Simulation summary

compound & symmetry & theory & result \\
\hline
Ti4MnIr3 & I4/mmm & r²SCAN & Mn quadrupolar coupling constant CQ (absolute value) 8.55 MHz; highest Mn NQR frequency 2.57 MHz \\
Cs2N2Br & #12 & r2SCAN+rVV10 & N quadrupolar coupling constant CQ (absolute value) 3.95 MHz; highest N NQR frequency 3.40 MHz; electric field gradient (EFG) Vzz at bromine nuclei 0.69 ×10²¹ V/m²; asymmetry parameter η of the Br EFG tensor 0.89; Br quadrupolar coupling constant CQ (absolute value) 5.12 MHz; highest Br NQR frequency 2.87 MHz \\
costibite (CoSbS) & - & r²SCAN & Sb quadrupolar coupling constant CQ (absolute value) 489 MHz; highest Sb NQR frequency 145 MHz; electric field gradient (EFG) Vzz at sulfur nuclei 5.73 ×10²¹ V/m²; asymmetry parameter η of the S EFG tensor 0.90; S quadrupolar coupling constant CQ (absolute value) 9.62 MHz; highest S NQR frequency 5.42 MHz \\
CuPdTe3 & P21/m & r2SCAN+rVV10 & Pd quadrupolar coupling constant CQ (absolute value) 5.39 MHz; highest Pd NQR frequency 1.43 MHz \\
PuCaNaCl6 & #163 & r2SCAN+U & Ca quadrupolar coupling constant CQ (absolute value) 0.717 MHz; highest Ca NQR frequency 0.154 MHz; electric field gradient (EFG) Vzz at chlorine nuclei -4.56 ×10²¹ V/m²; asymmetry parameter η of the Cl EFG tensor 0.45; Cl quadrupolar coupling constant CQ (absolute value) 9.02 MHz; highest Cl NQR frequency 4.66 MHz \\
La3RhIn2Al3 & P-62m & r²SCAN & Al quadrupolar coupling constant CQ (absolute value) 5.07 MHz; highest Al NQR frequency 1.44 MHz \\
Na2HBO2 & #63 & r²SCAN & H quadrupolar coupling constant CQ (absolute value) 0.118 MHz; highest H NQR frequency 0.091 MHz; electric field gradient (EFG) Vzz at boron nuclei 2.90 ×10²¹ V/m²; asymmetry parameter η of the B EFG tensor 0.41; B quadrupolar coupling constant CQ (absolute value) 2.84 MHz; highest B NQR frequency 1.46 MHz \\
K2PdAs2Se6 & P-3 & r2SCAN+rVV10 & As quadrupolar coupling constant CQ (absolute value) 122 MHz; highest As NQR frequency 61.2 MHz; electric field gradient (EFG) Vzz at selenium nuclei -36.9 ×10²¹ V/m²; asymmetry parameter η of the Se EFG tensor 0.69 \\
KW2O5(AsO4) & P212121 & r²SCAN & As quadrupolar coupling constant CQ (absolute value) 50.4 MHz; highest As NQR frequency 26.4 MHz \\
TcOF2 & #52 & r²SCAN & O quadrupolar coupling constant CQ (absolute value) 4.08 MHz; highest O NQR frequency 1.10 MHz; electric field gradient (EFG) Vzz at fluorine nuclei 9.66 ×10²¹ V/m²; asymmetry parameter η of the F EFG tensor 0.93 \\
GdOAt & P4/nmm & r2SCAN+rVV10 & O quadrupolar coupling constant CQ (absolute value) 0.202 MHz; highest O NQR frequency 0.061 MHz; electric field gradient (EFG) Vzz at astatine nuclei -3.23 ×10²¹ V/m²; asymmetry parameter η of the At EFG tensor 0.00 \\
InAcBa3S6 & #167 & r2SCAN+rVV10 & In quadrupolar coupling constant CQ (absolute value) 32.1 MHz; highest In NQR frequency 5.35 MHz; electric field gradient (EFG) Vzz at actinium nuclei -35.8 ×10²¹ V/m²; asymmetry parameter η of the Ac EFG tensor 0.00; electric field gradient (EFG) Vzz at sulfur nuclei 5.76 ×10²¹ V/m²; asymmetry parameter η of the S EFG tensor 0.29 \\
Rb4Mg3VF12 & Im-3m & r2SCAN+U & Mg quadrupolar coupling constant CQ (absolute value) 2.28 MHz; highest Mg NQR frequency 0.685 MHz; electric field gradient (EFG) Vzz at vanadium nuclei 0.00 ×10²¹ V/m² \\
SnAlKS4 & #82 & r2SCAN+rVV10 & Al quadrupolar coupling constant CQ (absolute value) 11.3 MHz; highest Al NQR frequency 3.38 MHz; electric field gradient (EFG) Vzz at tin nuclei 1.25 ×10²¹ V/m²; asymmetry parameter η of the Sn EFG tensor 0.00; electric field gradient (EFG) Vzz at sulfur nuclei 12.8 ×10²¹ V/m²; asymmetry parameter η of the S EFG tensor 0.65 \\
KNaNpBr6 & P-31c & r2SCAN+U & Na quadrupolar coupling constant CQ (absolute value) 0.261 MHz; highest Na NQR frequency 0.130 MHz; electric field gradient (EFG) Vzz at bromine nuclei 11.6 ×10²¹ V/m²; asymmetry parameter η of the Br EFG tensor 0.45; Br quadrupolar coupling constant CQ (absolute value) 86.9 MHz; highest Br NQR frequency 44.9 MHz \\
NaNiF4 & P21/c & r2SCAN+U & Ni quadrupolar coupling constant CQ (absolute value) 21.5 MHz; highest Ni NQR frequency 10.8 MHz \\
ScCu2Sb2O4Se2 & #139 & r2SCAN+rVV10 & Sc quadrupolar coupling constant CQ (absolute value) 1.74 MHz; highest Sc NQR frequency 0.373 MHz; electric field gradient (EFG) Vzz at antimony nuclei -19.1 ×10²¹ V/m²; asymmetry parameter η of the Sb EFG tensor 0.00; Sb quadrupolar coupling constant CQ (absolute value) 250 MHz; highest Sb NQR frequency 75.1 MHz \\
BaLaGa4 & Immm & r²SCAN & La quadrupolar coupling constant CQ (absolute value) 25.6 MHz; highest La NQR frequency 5.43 MHz; electric field gradient (EFG) Vzz at gallium nuclei 1.76 ×10²¹ V/m²; asymmetry parameter η of the Ga EFG tensor 0.77; Ga quadrupolar coupling constant CQ (absolute value) 7.29 MHz; highest Ga NQR frequency 3.99 MHz \\
In2SrGeSi & #156 & r²SCAN & Ge quadrupolar coupling constant CQ (absolute value) 2.50 MHz; highest Ge NQR frequency 0.416 MHz; electric field gradient (EFG) Vzz at silicon nuclei -0.93 ×10²¹ V/m²; asymmetry parameter η of the Si EFG tensor 0.00 \\
Pd2CaNa2O6 & #12 & r²SCAN & Ca quadrupolar coupling constant CQ (absolute value) 3.57 MHz; highest Ca NQR frequency 0.765 MHz \\
PtVNb2 & #131 & r²SCAN & V quadrupolar coupling constant CQ (absolute value) 0.561 MHz; highest V NQR frequency 0.120 MHz \\
Mg2HfTi & R3m & r²SCAN & Ti quadrupolar coupling constant CQ (absolute value) 20.8 MHz; highest Ti NQR frequency 4.45 MHz \\
CsMgPO4 & Pnma & r²SCAN & Mg quadrupolar coupling constant CQ (absolute value) 1.96 MHz; highest Mg NQR frequency 0.551 MHz; electric field gradient (EFG) Vzz at phosphorus nuclei 0.132 ×10²¹ V/m²; asymmetry parameter η of the P EFG tensor 0.48 \\
Ga2NiV & #123 & r²SCAN & Ni quadrupolar coupling constant CQ (absolute value) 10.9 MHz; highest Ni NQR frequency 5.46 MHz; electric field gradient (EFG) Vzz at gallium nuclei -4.94 ×10²¹ V/m²; asymmetry parameter η of the Ga EFG tensor 0.00; Ga quadrupolar coupling constant CQ (absolute value) 20.4 MHz; highest Ga NQR frequency 10.2 MHz \\
Cu4LaBa2O8 & #65 & r²SCAN & La quadrupolar coupling constant CQ (absolute value) 59.7 MHz; highest La NQR frequency 12.8 MHz \\
ZnFe5Sc2B2 & #127 & r²SCAN & Zn quadrupolar coupling constant CQ (absolute value) 5.26 MHz; highest Zn NQR frequency 1.58 MHz; electric field gradient (EFG) Vzz at boron nuclei -0.46 ×10²¹ V/m²; asymmetry parameter η of the B EFG tensor 0.47; B quadrupolar coupling constant CQ (absolute value) 0.451 MHz; highest B NQR frequency 0.234 MHz \\
HfZrSb & Pnma & r²SCAN & Zr quadrupolar coupling constant CQ (absolute value) 14.6 MHz; highest Zr NQR frequency 3.92 MHz; electric field gradient (EFG) Vzz at antimony nuclei 7.11 ×10²¹ V/m²; asymmetry parameter η of the Sb EFG tensor 0.12; Sb quadrupolar coupling constant CQ (absolute value) 93.4 MHz; highest Sb NQR frequency 27.9 MHz \\
La8Sb3Te4S & R-3m & r2SCAN+rVV10 & S quadrupolar coupling constant CQ (absolute value) 0.771 MHz; highest S NQR frequency 0.385 MHz \\
Sn2Hf2Sc2N & #139 & r²SCAN & N quadrupolar coupling constant CQ (absolute value) 1.39 MHz; highest N NQR frequency 1.05 MHz \\
Sr2GeS8O28 & #14 & r²SCAN & Ge quadrupolar coupling constant CQ (absolute value) 17.0 MHz; highest Ge NQR frequency 2.71 MHz \\
ZnTaTi3 & #12 & r²SCAN & Zn quadrupolar coupling constant CQ (absolute value) 5.75 MHz; highest Zn NQR frequency 1.58 MHz \\
GaCuNi2 & #123 & r²SCAN & Cu quadrupolar coupling constant CQ (absolute value) 18.1 MHz; highest Cu NQR frequency 9.06 MHz; electric field gradient (EFG) Vzz at gallium nuclei -0.47 ×10²¹ V/m²; asymmetry parameter η of the Ga EFG tensor 0.00; Ga quadrupolar coupling constant CQ (absolute value) 1.93 MHz; highest Ga NQR frequency 0.966 MHz \\